Calculated properties

formula	symmetry	system	method	ΔEf(q = +1) with the Fermi energy at the VBM [eV]	ΔEf(q = 0) with the Fermi energy at the VBM [eV]	ΔEf(q = -1) with the Fermi energy at the VBM [eV]
BrCl3Mg2	R-3m	Sc_Mg, Wyckoff position 9e (0.5, 0, 0), at the chemical potential limit most favorable to the defect	r2SCAN+rVV10 with HSE06 band edges	-3.73	0.55	7.09